compound & space group & method & remark & result \\
\hline
Nb₁₅V & Cmmm, no. 65 & GFN1-xTB (tight binding) & - & unit cell volume 586.3 Å³; number of atoms in the cell 32 \\
TlGaAl₂As₄ & P-42₁m, no. 113 & r²SCAN+rVV10 & - & volume of the unit cell (Z = 2) 391.2 Å³ \\
Mo₆RhAg & Pm-3, no. 200 & hybrid DFT (HSE06) & - & cell volume (8 atoms) 122.3 Å³; volume per atom 15.28 Å³ \\
Th2GeTe2 & R-3m & r²SCAN+rVV10 & - & unit cell volume (hexagonal axes) 519.6 Å³; number of atoms in the cell 15 \\
Ga₃Ge & Fm-3m, no. 225 & SCAN+rVV10 & - & conventional cell volume 290.2 Å³; number of atoms in the cell 16 \\
Nb₂MoSe₈ & C2/m, no. 12 & DFT (PBEsol) & - & volume of the conventional unit cell 634.3 Å³; number of formula units Z 2 \\
CdI2-type silicon disulfide & P-3m1, no. 164 & DFT-LDA & - & volume of the unit cell (3 atoms) 52.17 Å³ \\
CaZn₃O₄ & P-4m2, no. 115 & MACE-MPA-0+D3(BJ) (machine-learned potential) & - & cell volume V (8 atoms) 106.8 Å³ \\
Li₄TeI₂ & P-3m1, no. 164 & r²SCAN+rVV10 & - & volume of the conventional unit cell (7 atoms) 195.4 Å³; volume per atom 27.92 Å³ \\
La₂Mg₁₇O₂₀ & Cmcm, no. 63 & r²SCAN+U & - & unit cell volume (156 atoms) 1650 Å³; volume per atom 10.58 Å³ \\
Cu3Au-type TiIr₃ & - & DFT-LDA & - & unit-cell volume (Z = 1) 55.77 Å³ \\
Li(NH3)2Br & C2/c & r²SCAN+rVV10 & - & cell volume (Z = 4) 458.8 Å³; volume per atom 11.47 Å³ \\
LuFe₄Hf₃O₁₂ & P1, no. 1 & r²SCAN+U & - & unit cell volume 235.8 Å³; number of atoms in the cell 20 \\
TaNbN2 & P31m & hybrid DFT (HSE06) & - & unit cell volume 135.1 Å³; number of atoms in the cell 12; volume per atom 11.26 Å³ \\
C₂₂H₁₈B₂ & P2₁/c, no. 14 & PET-OMat-S+D3(BJ) (machine-learned potential) & doubtful: it relaxed to a cell whose proportions differ from the given one's by over 8% & cell volume V (84 atoms) 736.0 Å³ \\
Ge₃Si₃N₈ & P-6, no. 174 & PET-OMat-S+D3(BJ) (machine-learned potential) & - & unit cell volume 159.7 Å³; number of formula units Z 1 \\
Ag₂HgSiOSe₃ & Cm, no. 8 & hybrid DFT (HSE06) & - & conventional cell volume 388.1 Å³; number of formula units Z 2 \\
RbSbV₂O₆ & I-42m, no. 121 & DFT (PBEsol) & doubtful & unit cell volume (Z = 2) 222.7 Å³ \\
BaZrPb₂O₆ & P4mm, no. 99 & DFT (r2SCAN) & - & unit-cell volume 152.2 Å³; number of atoms in the cell 10 \\
Si₂GeO₆ & Ima2, no. 46 & DFT (r2SCAN) & - & unit-cell volume 483.0 Å³; number of atoms in the cell 36; volume per atom 13.42 Å³ \\
α-zirconium & - & DFT (PBEsol) & - & unit cell volume 44.97 Å³; number of atoms in the cell 2 \\
SrNiF₄ & Cmc2₁, no. 36 & DFT (r2SCAN) & - & cell volume V 319.9 Å³; number of atoms in the cell 24 \\
C₁₈H₂₈N₄O₈ & P-1, no. 2 & r²SCAN+rVV10 & - & unit cell volume (Z = 1) 508.1 Å³ \\
LaIr₂Al₂B & P4/mmm, no. 123 & r²SCAN+rVV10 & - & unit cell volume 100.4 Å³; number of atoms in the cell 6 \\